{"compound": "NbNiIr", "space_group": "P63/mmc", "method": "r2SCAN", "conventional cell volume [Å³]": 84.00, "number of formula units Z": 2, "volume per atom [Å³]": 14.00}
{"compound": "C10H6N4O4", "space_group": "Fmmm", "method": "PET-MAD-S 1.6+D3(BJ) (machine-learned potential)", "conventional cell volume [Å³]": 927.2, "number of formula units Z": 4}
{"compound": "K3Fe2Co10As36", "space_group": "P-3", "method": "r2SCAN", "conventional cell volume (Z = 1) [Å³]": 854.2}
{"compound": "RuCo3Ni4Ge4", "space_group": "P3m1", "method": "PET-OMat-S (machine-learned potential)", "conventional cell volume [Å³]": 145.1, "number of atoms in the cell": 12, "volume per atom [Å³]": 12.09}
{"compound": "URh2Ge2", "space_group": "Fmmm", "method": "MACE-MPA-0 (machine-learned potential)", "conventional cell volume (20 atoms) [Å³]": 354.9, "volume per atom [Å³]": 17.75}
{"compound": "cadmium silicon phosphide (CdSiP2)", "space_group": "Pna21", "method": "r²SCAN+rVV10", "conventional cell volume (16 atoms) [Å³]": 337.9}
{"compound": "PtIn", "space_group": "Pnma", "method": "r2SCAN", "conventional cell volume (Z = 4) [Å³]": 149.0}
{"compound": "digallium tritelluride (Ga2Te3)", "space_group": "Cc", "method": "r2SCAN", "conventional cell volume (20 atoms) [Å³]": 641.6, "volume per atom [Å³]": 32.08}
{"compound": "LaTm3Se3S3", "space_group": "I213", "method": "r2SCAN", "conventional cell volume [Å³]": 2178, "number of formula units Z": 8, "volume per atom [Å³]": 27.23}
{"compound": "Mg2AgZn", "space_group": "Fm-3m", "method": "PET-OMat-S (machine-learned potential)", "conventional cell volume [Å³]": 291.1, "number of atoms in the cell": 16, "volume per atom [Å³]": 18.19}
{"compound": "ZrWS4", "space_group": "Cm", "method": "LDA", "conventional cell volume [Å³]": 219.5, "number of atoms in the cell": 12, "volume per atom [Å³]": 18.29}
{"compound": "NaBiTe2", "space_group": "R-3m", "method": "PW91", "conventional cell volume (hexagonal axes) [Å³]": 403.8, "number of formula units Z": 3}
{"compound": "ZrSi2N4", "space_group": "P21/m", "method": "PET-OMat-S (machine-learned potential)", "conventional cell volume [Å³]": 176.5, "number of atoms in the cell": 14}
{"compound": "LiTlSe2", "space_group": "P-3m1", "method": "HSEsol", "conventional cell volume (Z = 1) [Å³]": 87.36}
{"compound": "TaRh6In5", "space_group": "P4/mmm", "method": "r2SCAN", "conventional cell volume [Å³]": 196.7, "number of formula units Z": 1, "volume per atom [Å³]": 16.39}
{"compound": "AgIr2Cu21", "space_group": "P2/m", "method": "r2SCAN", "conventional cell volume (Z = 1) [Å³]": 287.8}
{"compound": "Pb2As2S3Po2", "space_group": "P-3m1", "method": "LDA", "conventional cell volume (9 atoms) [Å³]": 227.6}
{"compound": "ordered Cs1.5K0.5PdH2", "space_group": "Amm2", "method": "PBEsol", "conventional cell volume [Å³]": 489.4, "number of atoms in the cell": 20, "volume per atom [Å³]": 24.47}
{"compound": "Sr3Cu2Si3", "space_group": "Amm2", "method": "r2SCAN", "conventional cell volume [Å³]": 415.2, "number of formula units Z": 2}
{"compound": "KLaSiSe2S2", "space_group": "P21", "method": "MACE-MPA-0 (machine-learned potential)", "conventional cell volume (14 atoms) [Å³]": 405.2, "volume per atom [Å³]": 28.95}
{"compound": "ordered Mg0.5Zn0.5Se", "space_group": "P63mc", "method": "PET-OMAD-S (machine-learned potential)", "conventional cell volume (8 atoms) [Å³]": 193.9}
{"compound": "CmSeI", "space_group": "Pmmn", "method": "r²SCAN+rVV10", "conventional cell volume [Å³]": 220.2, "number of atoms in the cell": 6}
{"compound": "LiTl7Sn8P8S32", "space_group": "P1", "method": "HSEsol", "conventional cell volume [Å³]": 1370, "number of atoms in the cell": 56, "volume per atom [Å³]": 24.47}
{"compound": "ZnSnO2", "space_group": "P4mm", "method": "PBE+D3(BJ)", "conventional cell volume (Z = 1) [Å³]": 66.77, "volume per atom [Å³]": 16.69}